When CoPbF$_{6}$ (C2/m) is calculated with r2SCAN+U, the ρ is 5.18 g/cm3.